According to r2SCAN with HSE06 band edges, Li substituting for Zn in orthorhombic CdZnS2 (Pmc2_1, orthorhombic) has a (+1/0) thermodynamic transition level above the valence band edge of 0.04 eV, a (+1/0) thermodynamic transition level below the conduction band edge of 2.57 eV, a (0/−1) thermodynamic transition level above the valence band edge of 0.13 eV and a (0/−1) thermodynamic transition level below the conduction band edge of 2.49 eV. According to DD-RSH-CAM, Ni substituting for Ta in rhombohedral Ag2Ta4O11 (R-3c, rhombohedral) (site 6b at 0 0 0) has a (0/−3) thermodynamic transition level above the valence band edge of 0.90 eV and a (0/−3) thermodynamic transition level below the conduction band edge of 4.20 eV. According to hybrid DFT (HSE06), Sb substituting for Sn in hexagonal La3CuSnSe7 (P6_3, hexagonal) has a (+1/0) thermodynamic transition level above the valence band edge of 1.23 eV, a (+1/0) thermodynamic transition level below the conduction band edge of 0.95 eV, a (0/−1) thermodynamic transition level above the valence band edge of 1.37 eV and a (0/−1) thermodynamic transition level below the conduction band edge of 0.81 eV. According to r2SCAN+rVV10 with HSE06 band edges, Mn substituting for Y in orthorhombic Y2Se3 (Fddd, orthorhombic) (site 16g at 0.12 0.12 0.04) has a (+1/0) thermodynamic transition level above the valence band edge of 0.43 eV, a (+1/0) thermodynamic transition level below the conduction band edge of 1.64 eV, a (0/−1) thermodynamic transition level above the valence band edge of 0.93 eV and a (0/−1) thermodynamic transition level below the conduction band edge of 1.15 eV. At the DD-RSH-CAM level, a N-on-Al antisite defect in tetragonal AlN (P4_2/mnm, tetragonal) shows a (−3/−4) thermodynamic transition level above the valence band edge of 5.01 eV and a (−3/−4) thermodynamic transition level below the conduction band edge of 1.12 eV. According to hybrid DFT (HSE06), a S self-interstitial in orthorhombic Cd4SeS3 (Pmn2_1, orthorhombic) has a (+2/+1) thermodynamic transition level above the valence band edge of 0.44 eV, a (+2/+1) thermodynamic transition level below the conduction band edge of 1.60 eV, a (+1/0) thermodynamic transition level above the valence band edge of 0.50 eV and a (+1/0) thermodynamic transition level below the conduction band edge of 1.54 eV. According to hybrid DFT (HSE06), Sc on Ti's site in amorphous TiO2 (mean over sites) (remark: this method failed its lab check; a learned potential made the glass; the carrier often lies away from the defect) has a (0/−1) thermodynamic transition level above the valence band edge of 1.20 eV and a (0/−1) thermodynamic transition level below the conduction band edge of 3.04 eV. At the hybrid DFT (HSE06) level, interstitial Si in BaSi7N10 (Pc) shows a (−2/−4) thermodynamic transition level above the valence band edge of 4.22 eV and a (−2/−4) thermodynamic transition level below the conduction band edge of 1.05 eV. According to hybrid DFT (HSE06), a Se-on-Hg antisite defect in cubic HgCd3Se4 (P-43m, cubic) has a (+2/+1) thermodynamic transition level above the valence band edge of 0.19 eV, a (+2/+1) thermodynamic transition level below the conduction band edge of 0.88 eV, a (+1/0) thermodynamic transition level above the valence band edge of 0.39 eV and a (+1/0) thermodynamic transition level below the conduction band edge of 0.67 eV. At the hybrid DFT (HSE06) level, Cl on O's site next to interstitial H in alpha-Al2O3 (R-3c) shows a (+2/0) thermodynamic transition level above the valence band edge of 5.21 eV and a (+2/0) thermodynamic transition level below the conduction band edge of 2.90 eV. According to hybrid DFT (HSE06), Cu substituting for Zr in orthorhombic ZrO2 (Pca2_1, orthorhombic) (remark: further charges may be stable) has a (+3/+1) thermodynamic transition level above the valence band edge of 0.98 eV, a (+1/−1) thermodynamic transition level above the valence band edge of 1.29 eV, a (+1/−1) thermodynamic transition level below the conduction band edge of 4.22 eV, a (−1/−2) thermodynamic transition level above the valence band edge of 1.36 eV and a (−1/−2) thermodynamic transition level below the conduction band edge of 4.15 eV. At the r2SCAN with HSE06 band edges level, the Zr vacancy in tetragonal Zr3GeO8 (I-42m, tetragonal) (site 4d at 0 0.5 0.25) shows a (+4/+3) thermodynamic transition level above the valence band edge of 0.65 eV, a (+4/+3) thermodynamic transition level below the conduction band edge of 5.08 eV, a (+3/+1) thermodynamic transition level above the valence band edge of 0.79 eV, a (+3/+1) thermodynamic transition level below the conduction band edge of 4.94 eV, a (+1/0) thermodynamic transition level above the valence band edge of 1.66 eV and a (+1/0) thermodynamic transition level below the conduction band edge of 4.06 eV. According to r2SCAN with HSE06 band edges, the W vacancy in orthorhombic Zr2WO4(PO4)2 has a (−1/−2) thermodynamic transition level above the valence band edge of 3.58 eV, a (−1/−2) thermodynamic transition level below the conduction band edge of 1.69 eV, a (−2/−3) thermodynamic transition level above the valence band edge of 4.19 eV and a (−2/−3) thermodynamic transition level below the conduction band edge of 1.09 eV. According to hybrid DFT (HSE06), interstitial Sc in BaSc2Te4 (Pnma) (remark: further charges may be stable) has a (+3/+2) thermodynamic transition level above the valence band edge of 0.36 eV, a (+3/+2) thermodynamic transition level below the conduction band edge of 0.68 eV, a (+2/+1) thermodynamic transition level above the valence band edge of 1.00 eV and a (+2/+1) thermodynamic transition level below the conduction band edge of 0.04 eV. According to hybrid DFT (HSE06), Al substituting for Zn in inverse spinel Zn2SnO4 (Imma, orthorhombic) (site 4c at 0.25 0.25 0.25) (remark: further charges may be stable) has a (+1/0) thermodynamic transition level above the valence band edge of 2.79 eV and a (+1/0) thermodynamic transition level below the conduction band edge of 0.03 eV. At the DFT (r2SCAN) level, the O vacancy in c-In2O3 shows a (+2/+1) thermodynamic transition level above the valence band edge of 1.69 eV. At the hybrid DFT (HSE06) level, Mg vacancy in Na6MgS4 (P63mc) (remark: further charges may be stable) shows a (+4/+2) thermodynamic transition level above the valence band edge of 0.00 eV, a (+4/+2) thermodynamic transition level below the conduction band edge of 3.56 eV, a (+2/0) thermodynamic transition level above the valence band edge of 1.02 eV, a (+2/0) thermodynamic transition level below the conduction band edge of 2.54 eV, a (0/−2) thermodynamic transition level above the valence band edge of 1.54 eV and a (0/−2) thermodynamic transition level below the conduction band edge of 2.02 eV. According to DD-RSH-CAM, Nb substituting for Zr in cubic Sr6ZrO8 (Fm-3m, cubic) has a (+1/0) thermodynamic transition level above the valence band edge of 5.36 eV, a (+1/0) thermodynamic transition level below the conduction band edge of 1.56 eV, a (0/−1) thermodynamic transition level above the valence band edge of 6.17 eV, a (0/−1) thermodynamic transition level below the conduction band edge of 0.75 eV, a (−1/−2) thermodynamic transition level above the valence band edge of 6.59 eV and a (−1/−2) thermodynamic transition level below the conduction band edge of 0.33 eV. According to r2SCAN with HSE06 band edges, a La-on-Cu antisite defect in monoclinic LaCuSe2 (P2_1/c, monoclinic) has a (+2/+1) thermodynamic transition level above the valence band edge of 1.33 eV, a (+2/+1) thermodynamic transition level below the conduction band edge of 0.39 eV, a (+1/0) thermodynamic transition level above the valence band edge of 1.61 eV and a (+1/0) thermodynamic transition level below the conduction band edge of 0.11 eV. According to hybrid DFT (HSE06), a N self-interstitial in trigonal Ge3N4 (P31c, trigonal) (remark: further charges may be stable) has a (+3/+1) thermodynamic transition level above the valence band edge of 0.97 eV, a (+3/+1) thermodynamic transition level below the conduction band edge of 2.82 eV, a (+1/−1) thermodynamic transition level above the valence band edge of 2.43 eV, a (+1/−1) thermodynamic transition level below the conduction band edge of 1.37 eV, a (−1/−3) thermodynamic transition level above the valence band edge of 3.38 eV and a (−1/−3) thermodynamic transition level below the conduction band edge of 0.41 eV. According to hybrid DFT (HSE06), N substituting for Te in cubic HgCd3Te4 (P-43m, cubic) (remark: further charges may be stable) has a (+3/0) thermodynamic transition level above the valence band edge of 0.04 eV, a (+3/0) thermodynamic transition level below the conduction band edge of 1.08 eV, a (0/−1) thermodynamic transition level above the valence band edge of 0.14 eV and a (0/−1) thermodynamic transition level below the conduction band edge of 0.98 eV. According to r2SCAN with HSE06 band edges, N substituting for S in orthorhombic Cu2SiS3 (Cmc2_1, orthorhombic) (site 4a at 0 0.34 0.84) has a (0/−1) thermodynamic transition level above the valence band edge of 0.12 eV and a (0/−1) thermodynamic transition level below the conduction band edge of 2.27 eV. At the r2SCAN with HSE06 band edges level, the Na vacancy in rhombohedral NaLuS2 (R-3m, rhombohedral) (remark: further charges may be stable) shows a (+1/−1) thermodynamic transition level above the valence band edge of 0.17 eV and a (+1/−1) thermodynamic transition level below the conduction band edge of 3.11 eV. According to DFT (r2SCAN), the As-As pair (As_Te–As_Te) in zinc-blende CdTe (remark: a lower state of As_Te–As_Te(-1) may be missing; a lower state of As_Te–As_Te(+1) may be missing) has a (+1/−1) thermodynamic transition level above the valence band edge of 0.14 eV. At the r2SCAN with HSE06 band edges level, an O self-interstitial in monoclinic Bi14O16(SeO4)5 (C2, monoclinic) (remark: further charges may be stable) shows a (+1/0) thermodynamic transition level above the valence band edge of 0.98 eV, a (+1/0) thermodynamic transition level below the conduction band edge of 2.88 eV, a (0/−2) thermodynamic transition level above the valence band edge of 1.52 eV and a (0/−2) thermodynamic transition level below the conduction band edge of 2.34 eV. According to r2SCAN with HSE06 band edges, Mg substituting for Li in tetragonal Li4UO5 (I4/m, tetragonal) has a (+1/0) thermodynamic transition level above the valence band edge of 2.86 eV and a (+1/0) thermodynamic transition level below the conduction band edge of 1.17 eV. At the r2SCAN with HSE06 band edges level, Ge substituting for As in hexagonal CaGa2As2 (P6_3/mmc, hexagonal) shows a (0/−1) thermodynamic transition level above the valence band edge of 0.01 eV and a (0/−1) thermodynamic transition level below the conduction band edge of 0.47 eV. According to hybrid DFT (HSE06), an O self-interstitial in orthorhombic Na2PdO2 (Immm, orthorhombic) (remark: further charges may be stable) has a (0/−1) thermodynamic transition level above the valence band edge of 1.37 eV and a (0/−1) thermodynamic transition level below the conduction band edge of 1.74 eV. At the r2SCAN with HSE06 band edges level, a S-on-Cd antisite defect in tetragonal Cd4BeS5 (I-4, tetragonal) (remark: further charges may be stable) shows a (+2/+1) thermodynamic transition level above the valence band edge of 0.22 eV, a (+2/+1) thermodynamic transition level below the conduction band edge of 2.38 eV, a (+1/0) thermodynamic transition level above the valence band edge of 0.71 eV, a (+1/0) thermodynamic transition level below the conduction band edge of 1.89 eV, a (0/−2) thermodynamic transition level above the valence band edge of 1.98 eV and a (0/−2) thermodynamic transition level below the conduction band edge of 0.62 eV. According to r2SCAN+rVV10 with HSE06 band edges, F substituting for Se in orthorhombic Sb2Se3 (Pnma, orthorhombic) (site 4c at 0.24 0.25 0.23) (remark: The perfect crystal gains by a distortion that a defect or a carrier set off in another calculation, so it is probably unstable at 0 K, and these numbers are for the undistorted form) has a (+1/−1) thermodynamic transition level above the valence band edge of 0.55 eV and a (+1/−1) thermodynamic transition level below the conduction band edge of 0.33 eV. At the hybrid DFT (HSE06) level, C substituting for O in triclinic Ag6Mo10O33 (P-1, triclinic) (site 2i at 0.19 0.18 0.52) shows a (+2/+1) thermodynamic transition level above the valence band edge of 1.75 eV and a (+2/+1) thermodynamic transition level below the conduction band edge of 1.37 eV. At the r2SCAN with HSE06 band edges level, a Se-on-Zn antisite defect in rhombohedral CdZn4Se5 (R3m, rhombohedral) (site 3a at 0 0 0.8) (remark: further charges may be stable) shows a (+1/0) thermodynamic transition level above the valence band edge of 0.32 eV, a (+1/0) thermodynamic transition level below the conduction band edge of 1.58 eV, a (0/−2) thermodynamic transition level above the valence band edge of 1.57 eV and a (0/−2) thermodynamic transition level below the conduction band edge of 0.33 eV.